Computed values

crystal, symmetry, functional, result, measured
PtSe2F, P-1, r²SCAN+rVV10, constant-volume heat capacity at 50 K 27.6 J/(mol K); constant-volume heat capacity at 100 K 60.4 J/(mol K); constant-volume heat capacity at 200 K 84.8 J/(mol K); constant-volume heat capacity at 298 K 92.0 J/(mol K); constant-volume heat capacity at 600 K 97.6 J/(mol K); constant-volume heat capacity at 1000 K 99.2 J/(mol K), -
KErTe2, #166, r²SCAN+rVV10, constant-volume heat capacity at 50 K 52.4 J/(mol K); constant-volume heat capacity at 100 K 82.8 J/(mol K); constant-volume heat capacity at 200 K 95.2 J/(mol K); constant-volume heat capacity at 298 K 97.6 J/(mol K); constant-volume heat capacity at 600 K 99.2 J/(mol K); constant-volume heat capacity at 1000 K 99.6 J/(mol K), -
Cu2WS4, P-42m, r²SCAN+rVV10, constant-volume heat capacity at 50 K 43.4 J/(mol K); constant-volume heat capacity at 100 K 88.9 J/(mol K); constant-volume heat capacity at 200 K 137.2 J/(mol K); constant-volume heat capacity at 298 K 154.7 J/(mol K); constant-volume heat capacity at 600 K 169.4 J/(mol K); constant-volume heat capacity at 1000 K 172.9 J/(mol K), -
L12 Mn3Rh, -, r2SCAN meta-GGA, constant-volume heat capacity at 50 K 20.8 J/(mol K); constant-volume heat capacity at 100 K 59.2 J/(mol K); constant-volume heat capacity at 200 K 86.4 J/(mol K); constant-volume heat capacity at 298 K 93.2 J/(mol K); constant-volume heat capacity at 600 K 98.0 J/(mol K); constant-volume heat capacity at 1000 K 99.2 J/(mol K), -
NiPS3, #12, r²SCAN+rVV10, constant-volume heat capacity at 50 K 0.45 k_B per atom; constant-volume heat capacity at 100 K 1.30 k_B per atom; constant-volume heat capacity at 200 K 2.19 k_B per atom; constant-volume heat capacity at 298 K 2.55 k_B per atom; constant-volume heat capacity at 600 K 2.86 k_B per atom; constant-volume heat capacity at 1000 K 2.95 k_B per atom, -
α-P3N5, C2/c, r2SCAN meta-GGA, constant-volume heat capacity at 50 K 9.6 J/(mol K); constant-volume heat capacity at 100 K 32.0 J/(mol K); constant-volume heat capacity at 200 K 75.2 J/(mol K); constant-volume heat capacity at 298 K 107.2 J/(mol K); constant-volume heat capacity at 600 K 159.2 J/(mol K); constant-volume heat capacity at 1000 K 182.4 J/(mol K), P3N5 (phase not stated): heat capacity 149 J/(mol K) (298 K)
BaAuAs, #194, r²SCAN+rVV10, constant-volume heat capacity at 50 K 42.0 J/(mol K); constant-volume heat capacity at 100 K 62.4 J/(mol K); constant-volume heat capacity at 200 K 71.1 J/(mol K); constant-volume heat capacity at 298 K 73.2 J/(mol K); constant-volume heat capacity at 600 K 74.4 J/(mol K); constant-volume heat capacity at 1000 K 74.7 J/(mol K), -
BaY3(BO3)4, R32, r2SCAN meta-GGA, constant-volume heat capacity at 50 K 72 J/(mol K); constant-volume heat capacity at 100 K 166 J/(mol K); constant-volume heat capacity at 200 K 276 J/(mol K); constant-volume heat capacity at 298 K 340 J/(mol K); constant-volume heat capacity at 600 K 432 J/(mol K); constant-volume heat capacity at 1000 K 470 J/(mol K), -